DFT results

[DFT-PBEsol] Fe-Pt compound Fe₂Pt (space group P3̄m1): unit cell volume = 38.97 Å³, number of atoms in the cell = 3
[DFT-HSE06] Ca₄Zn₃HgAs₄ (calcium zinc mercury arsenide) (space group P1): unit cell volume = 285.5 Å³, number of formula units Z = 1
[r2SCAN+U] Li₄Mn₃FeO₈ (lithium manganese iron oxide) (space group R3̄m): unit cell volume (hexagonal axes, 48 atoms) = 436.8 Å³
[rev-vdW-DF2] ScGe₂BiSe₅ (space group P3m1): unit cell volume = 226.1 Å³, number of atoms in the cell = 9, volume per atom = 25.13 Å³
[SevenNet-l3i5 (machine-learned potential)] Y-Pt compound YPt (space group Pm3̄m): unit cell volume = 43.10 Å³, number of atoms in the cell = 2, volume per atom = 21.55 Å³
[DFT-HSE06] Zr₂Pb₂CGe₃ (space group Pmm2): unit cell volume = 208.9 Å³, number of formula units Z = 1
[PET-OMAD-S (machine-learned potential)] SnSiGe₂ (space group P4̄m2): unit cell volume = 98.53 Å³, number of formula units Z = 1
[r2SCAN+rVV10] Au-Zn-Bi compound AuZn₂Bi (space group P6₃/mmc): unit cell volume = 173.5 Å³, number of atoms in the cell = 8, volume per atom = 21.69 Å³
[DFT-r2SCAN] Sc-Mo compound ScMo (space group Imma): unit cell volume = 153.4 Å³, number of formula units Z = 4
[DFT-PBE] Cs₂PbSnICl₅ (space group Pmmm): unit cell volume = 396.0 Å³, number of atoms in the cell = 10, volume per atom = 39.60 Å³
[r2SCAN+rVV10] V₆SeS₁₁ (space group Pm): unit cell volume (Z = 1) = 323.6 Å³
[WC] LiC (lithium carbide) (space group Immm): unit cell volume = 92.02 Å³, number of atoms in the cell = 8, volume per atom = 11.50 Å³
[WC] Ca₃As₂ (tricalcium diarsenide) (space group P3̄m1): unit cell volume = 138.2 Å³, number of formula units Z = 1
[r2SCAN+U] CuVO2 (space group C2/m): unit cell volume = 90.48 Å³, number of formula units Z = 2, volume per atom = 11.31 Å³
[DFT-r2SCAN] pyrite-type PbO2 (space group Pa-3): unit cell volume = 154.6 Å³, number of atoms in the cell = 12
[DFT-PBEsol] rock salt sodium fluoride (space group Fm3̄m): unit cell volume = 100.3 Å³, number of formula units Z = 4
[TM] KBrF (space group I4/mmm): unit cell volume = 277.3 Å³, number of formula units Z = 4
[DFT-r2SCAN] Pr2Mn3Cu9As7 (space group P-6): unit cell volume = 337.9 Å³, number of atoms in the cell = 21
[mBEEF] YAlF₆ (yttrium aluminum fluoride) (space group Fm3̄m): unit cell volume = 502.4 Å³, number of formula units Z = 4, volume per atom = 15.70 Å³
[DFT-PBE] NaLiCl2 (space group P4/mmm): unit cell volume = 82.05 Å³, number of atoms in the cell = 4, volume per atom = 20.51 Å³
[vdW-DF-C09] MgZn₄Se₃Te₂ (space group Cm): unit cell volume (20 atoms) = 508.0 Å³, volume per atom = 25.40 Å³
[r2SCAN+U] Rb₂CuPu₃O₁₂ (rubidium copper plutonium oxide) (space group P1̄): unit cell volume = 310.3 Å³, number of formula units Z = 1
[DFT-PBEsol] Ti-Nb-Ni compound Ti₂NbNi (space group Cmmm) (remark: doubtful: it relaxed to a cell whose proportions differ from the given one's by over 8%): unit cell volume = 119.3 Å³, number of atoms in the cell = 8
[DFT-PBEsol] Sr3SnS4 (space group Pm-3m): unit cell volume (8 atoms) = 207.8 Å³
[DFT-r2SCAN] Ir-In-Pb compound Ir₂InPb (space group P4/mmm): unit cell volume = 71.74 Å³, number of formula units Z = 1, volume per atom = 17.94 Å³
[r2SCAN+rVV10] CsKMg₂P₂ (cesium potassium magnesium phosphide) (space group P4mm): unit cell volume = 161.5 Å³, number of atoms in the cell = 6
[PET-OMAD-S (machine-learned potential)] WHf₄C₅ (tungsten hafnium carbide) (space group R3m): unit cell volume (hexagonal axes, Z = 3) = 445.7 Å³
[DFT-PBE] Pb₂ZrHfO₆ (lead zirconium hafnium oxide) (space group P4/mmm): unit cell volume (10 atoms) = 145.0 Å³
[MS0] Mg-Y-Al-In compound Mg₃Y₆Al₂In (space group Immm): unit cell volume = 608.0 Å³, number of formula units Z = 2
[DFT-PBEsol] ordered K₀.₄Na₀.₆Cl (space group I4/mmm): unit cell volume = 514.4 Å³, number of atoms in the cell = 20, volume per atom = 25.72 Å³
[r2SCAN+U] CuCrO2 (space group P63/mmc): unit cell volume = 87.44 Å³, number of formula units Z = 2, volume per atom = 10.93 Å³
[r2SCAN+rVV10] HfBr (hafnium bromide) (space group R3̄m): unit cell volume (hexagonal axes, Z = 6) = 289.3 Å³, volume per atom = 24.11 Å³